Computed values

At the r²SCAN+rVV10 level, MgF₂ (100) with a ThNi₂ (10-11) overlayer (remark: this method failed a lab check: work of separation) shows a work of separation of 0.63 J/m².

According to r2SCAN, Ca₂Pd₃Ge₂ [Pmma] has a width of hyperbolic range of 0.00 eV and a mean interband ε2 from 800 to 2500 nm of 31.

At the PBEsol level, Sc₂GeO₅ [C2/c] (-1% axial strain in the [010] direction) shows a mean electron mass of 0.84 m_e.

At the r2SCAN level, the (100) surface of TiFeP [Pnma] (ending in half a plane of Ti over Fe) shows a work function of 3.51 eV.